First-principles data

According to SevenNet-0 (machine-learned potential), Sr6TaO8 (space group Fm-3m) has a volume of the unit cell of 1075 Å³ and a number of formula units Z of 4.